DFT-r2SCAN run on Mn2Fe2Co2GaAl (space group P-4m2) finished: optical absorption per unit volume of a small spherical particle in water between 400 and 700 nm = 13 μm²/μm³, optical absorption per unit volume of a small spherical particle in water between 700 and 1350 nm = 3.6 μm²/μm³